Simulation summary

## K3LiHf2S6 in C2/m
r2SCAN shifted to the HSE06 gap results
energy at which direct absorption first reaches 1 per micrometre: 3.54 eV
calculated excess of the optical onset over the energy gap: 0.51 eV
energy at which direct absorption first reaches 10 per micrometre: 3.60 eV
direct-transition absorption coefficient α(589 nm): 0.00 per μm
ideal solar cell efficiency for a 0.5 μm thick absorber with direct absorption only: 1.1 %

## aeschynite-type YCrWO6
r2SCAN+U shifted to the HSE06 gap results
energy at which direct absorption first reaches 1 per micrometre: 3.79 eV
calculated excess of the optical onset over the energy gap: 0.23 eV
energy at which direct absorption first reaches 10 per micrometre: 4.19 eV
direct-transition absorption coefficient α(589 nm): 0.00 per μm
ideal solar cell efficiency for a 0.5 μm thick absorber with direct absorption only: 0.3 %

## triclinic C7H12Cl3CuNO in P-1, no. 2
r2SCAN+rVV10 shifted to the HSE06 gap results
energy at which direct absorption first reaches 1 per micrometre: 3.44 eV
calculated excess of the optical onset over the energy gap: 0.07 eV
energy at which direct absorption first reaches 10 per micrometre: 3.45 eV
direct-transition absorption coefficient α(589 nm): 0.00 per μm
ideal solar cell efficiency for a 0.5 μm thick absorber with direct absorption only: 1.3 %

## CaTcCl6 in C2/m
r2SCAN+rVV10 shifted to the HSE06 gap results
energy at which direct absorption first reaches 1 per micrometre: 3.17 eV
calculated excess of the optical onset over the energy gap: 0.03 eV
energy at which direct absorption first reaches 10 per micrometre: 3.45 eV
direct-transition absorption coefficient α(589 nm): 0.00 per μm
ideal solar cell efficiency for a 0.5 μm thick absorber with direct absorption only: 2.6 %